According to r2SCAN, monoclinic Ba2Cu2S5U (space group C2/m) has a local magnetic moment on U of 1.93 Bohr magnetons.
At the r2SCAN+U+rVV10 level, K2MoBrCl6 (space group P1) shows a local magnetic moment on Mo of 1.37 Bohr magnetons and a local magnetic moment on Br of -0.50 Bohr magnetons.
At the r2SCAN level, orthorhombic MgO6PdRh2 (space group Cmmm) shows a local magnetic moment on Rh of 0.42 Bohr magnetons.
According to r2SCAN, MnCo5Pt6 (space group P2/m) has a local magnetic moment on Mn of 3.89 Bohr magnetons.
At the r2SCAN+rVV10 level, monoclinic PaScSe4Tl2 (space group P2/m) shows a local magnetic moment on Sc of 0.19 Bohr magnetons and a local magnetic moment on Pa of 1.15 Bohr magnetons.
According to r2SCAN, orthorhombic CaEuN4Ti2 (space group Pmm2) has a local magnetic moment on Eu of 6.55 Bohr magnetons.
At the r2SCAN+rVV10 level, hexagonal Bi3La10Sb3 (space group P-62m) shows a local magnetic moment on Bi of -0.03 Bohr magnetons.
According to r2SCAN, orthorhombic AgLa3Sn2 (space group Pnma) has a local magnetic moment on Ag of 0.04 Bohr magnetons.